First-principles data

With DFT-PBE, we obtain for Ba2SrTi3O9 (Pmm2) a cell volume (15 atoms) of 195.9 Å³.